crystal	space group	case	method	result
As2P	C2/m, No. 12	at 300 K	r²SCAN+rVV10	50% thermal conductivity accumulation frequency at 100 nm grain size 68 1/cm; 90% thermal conductivity accumulation frequency at 100 nm grain size 136 1/cm
BSF	Amm2, No. 38	-	r²SCAN+rVV10	calculated direct gap Eg^dir 3.29 eV